DFT results

Calculations on LaNiCuGa (space group R3m) with PBEsol yield a directionally averaged resistivity–mean free path product of 12.45 10⁻¹⁶ Ω m², a bulk resistivity × MFP, basal plane of 9.973 10⁻¹⁶ Ω m², an out-of-plane (c-axis) ρλ product of 24.69 10⁻¹⁶ Ω m², a Poisson's ratio (Hill) of 0.329, a longitudinal wave speed cL in a polycrystal of 4.221 km/s and an isotropic aggregate VS of 2.131 km/s.

Calculations on SrMg2Cu (space group R3m) with PBEsol yield a directionally averaged resistivity–mean free path product of 12.49 10⁻¹⁶ Ω m², a bulk resistivity × MFP, basal plane of 11.02 10⁻¹⁶ Ω m², an out-of-plane (c-axis) ρλ product of 17.06 10⁻¹⁶ Ω m², a Poisson's ratio (Hill) of 0.310, a longitudinal wave speed cL in a polycrystal of 3.854 km/s and an isotropic aggregate VS of 2.023 km/s.